RhIr (I41/amd), (112) surface, slab: large by DFT (r2SCAN) => energy of adsorption of H2O (r²SCAN meta-GGA) -0.48 eV, energy of adsorption of NH3 (r²SCAN meta-GGA) -1.07 eV, r2SCAN adsorption energy difference (H2O minus NH3) 0.59 eV
HoCoC (P42/mmc), (102) surface by DFT (r2SCAN) => energy of adsorption of H2O (r²SCAN meta-GGA) -1.21 eV, energy of adsorption of NH3 (r²SCAN meta-GGA) -0.97 eV, r2SCAN adsorption energy difference (H2O minus NH3) -0.234 eV